{"formula": "Mg2AlPaS6", "sg": "R3", "xc": "r²SCAN", "distance between the nearest aluminum and sulfur atoms [angstrom]": 2.43, "distance between the nearest magnesium and sulfur atoms [angstrom]": 2.53, "distance between the nearest protactinium and sulfur atoms [angstrom]": 2.63}